First-principles data

formula & space group & system & functional & remark & result & lab value \\
\hline
monoclinic Np$_2$PaRb$_3$Te$_6$ & #12 & - & r²SCAN+rVV10 & - & electron occupation of the 5f subshell per neptunium atom 4.2; centre of gravity of the occupied Np 5f states with respect to the Fermi energy -1.63 eV; electron occupation of the 5s subshell per tellurium atom 1.7; centre of gravity of the occupied Te 5s states with respect to the Fermi energy -11.59 eV; electron occupation of the 5p subshell per tellurium atom 4.7; centre of gravity of the occupied Te 5p states with respect to the Fermi energy -3.26 eV & - \\
CsCl-type PdLi & #221 & +3% biaxial strain in the (111) plane, other dimensions held & DFT (LDA) & without LO-TO splitting & maximum zone-center phonon frequency (no LO-TO splitting) 402 cm-1 & - \\
ZrHfO$_4$ & #7 & defect pair of an Y substitutional on Hf and an Y substitutional on Hf, an ordered alloy & DFT-HSE06 & shallow levels aren't counted & q$_{min}$ (most negative stable charge) -2 e & - \\
SrOs2F11 & I4/mcm & - & DFT-r2SCAN & - & main component V$_{zz}$ of the EFG tensor at Sr 3.17 ×10²¹ V/m²; EFG asymmetry (Sr) 0.00; magnitude of the Sr quadrupole coupling constant 23.3 MHz; highest Sr NQR frequency 3.89 MHz & - \\
BaSrZnN2 & I4mm & - & DFT-r2SCAN & - & largest ω$_{LO}$ among the polar modes 761 cm-1 & - \\
monoclinic AgGe$_2$O$_6$As & #15 & - & DFT-r2SCAN & - & energy above the convex hull 129 meV atom⁻¹; cohesive energy of the solid 4.39 eV/atom; density ρ 5.27 g/cm³ & - \\
monoclinic Al$_2$S$_3$ & #9 & - & r²SCAN+D3(BJ)-ATM & - & theoretical bandgap energy 3.4 eV & Al2S3 (α, P61): band gap 4.1 eV (300 K) \\
cubic Fr$_2$NaCmF$_6$ & #225 & - & DFT-HSE06 & - & theoretical E$_g$^dir 6.15 eV; theoretical E$_g$ (with SOC) 5.41 eV & - \\
monoclinic BaKB$_5$O$_9$ & #14 & - & DFT-r2SCAN & - & elastic modulus c$_{46}$ 1.7 GPa & - \\
Nb3O7Cl & Pnma & - & DFT-r2SCAN & - & energy spacing of the two uppermost valence bands 0.00 eV & - \\
tetragonal Y$_2$MgSiO$_6$ & #87 & - & MACE-MPA-0 (machine-learned potential) & - & formation energy -3.2 eV/atom & - \\
trigonal Sn$_3$As$_2$S$_6$ & #147 & - & DFT-HSE06 & - & volume 26 Å³/atom & - \\
monoclinic Bi$_2$SnIn$_2$ & #12 & - & r²SCAN+rVV10 & - & electron occupation of the 5s subshell per indium atom 1.5; centre of gravity of the occupied In 5s states with respect to the Fermi energy -4.58 eV; electron occupation of the 5p subshell per indium atom 1.6; electron occupation of the 5s subshell per tin atom 1.7; centre of gravity of the occupied Sn 5s states with respect to the Fermi energy -6.56 eV; electron occupation of the 5p subshell per tin atom 2.3 & - \\
monoclinic Ti$_4$YN$_6$ & #5 & - & DFT-r2SCAN & - & formation energy -1.7 eV/atom & - \\
La2Nb2Ge2N & I4/mmm & - & DFT-r2SCAN & - & K/μ 1.77; longitudinal wave velocity 5.07 km/s; speed of sound (transverse waves) 2.87 km/s; mean acoustic wave velocity 3.20 km/s; Debye temperature 345 K; minimum lattice thermal conductivity κ$_{min}$ 0.79 W/(m K) & - \\
Mn2TiGe & Fm-3m & double counting: fixed, bands: r2scan, kelvin: 600 & r²SCAN+DMFT at 600 K with a fixed double counting, paramagnetic & - & DMFT bandgap E$_g$ in the PM phase 0.0 eV; long-lived local magnetic moment (DMFT) 1.05 μB; DMFT instantaneous local magnetic moment 2.22 μB & - \\
rhombohedral SnCdAsP & #160 & electron carriers & r²SCAN+SOC & The undoped crystal's own electrons and holes change the coefficient by 10 μV/K or more up to 10¹⁹ per cm³ at 300 K, up to 10²⁰ at 600 K and up to 10²⁰ at 900 K, and the second set's often at heavier doping and lower temperature too. Those values hang on the overlap, and on giving electrons and holes the same relaxation time. r2SCAN can close a real gap. HSE06 gives these bands a gap of 0.05 eV & maximum power factor divided by relaxation time at 600 K with a Seebeck coefficient magnitude of at least 100 μV/K 21 ×10¹⁰ W/(m K² s); maximum power factor divided by relaxation time at 900 K with a Seebeck coefficient magnitude of at least 100 μV/K 53 ×10¹⁰ W/(m K² s) & - \\
MnRuIr2 & P4/mmm & - & r²SCAN+SOC & - & m$_{orb}$(Mn) for M ∥ c 0.050 μB; Mn orbital moment for magnetization along the a axis 0.070 μB & - \\
monoclinic KCs$_2$BP$_2$ & #12 & - & r²SCAN+rVV10 & - & formation energy -0.6 eV/atom & - \\
cubic PtSrSi & #198 & electron carriers & r²SCAN+SOC & The undoped crystal's own electrons and holes change the coefficient by 10 μV/K or more up to 10²¹ per cm³ at 300 K, up to 10²¹ at 600 K and up to 10²¹ at 900 K, and the second set's often at heavier doping and lower temperature too. Those values, of which some even have their sign reversed, hang on the overlap, and on giving electrons and holes the same relaxation time. HSE06 gives these bands no gap & Seebeck coefficient S at T = 600 K and doping concentration 1e+18 cm⁻³ 14 uV/K; Seebeck coefficient S at T = 600 K and doping concentration 1e+19 cm⁻³ 14 uV/K; Seebeck coefficient S at T = 600 K and doping concentration 1e+20 cm⁻³ 14 uV/K; Seebeck coefficient S at T = 600 K and doping concentration 1e+21 cm⁻³ 12 uV/K & - \\
trigonal MnBr$_2$ & #164 & - & r²SCAN+U+rVV10 & - & magnetic moment 0.0 Bohr magnetons per atom & - \\
monoclinic Pd$_3$La$_2$Si$_2$ & #12 & - & DFT-r2SCAN & - & Re ε$_r$ at 633 nm wavelength -0.50; imaginary dielectric function ε$_2$(633 nm) 18 & - \\
monoclinic BeAs$_2$ & #15 & -0.8% biaxial strain in the (001) plane & DFT-r2SCAN & - & directionally averaged hole effective mass (harmonic mean) 0.196 m_e; energy relative to the unstrained structure 1.164 meV atom⁻¹; average in-plane normal stress (+ tensile, − compressive) -1.213 GPa & - \\
monoclinic NiNa$_2$IO$_6$ & #12 & - & DFT-r2SCAN & - & g(E$_F$) 0.48 per eV per atom & - \\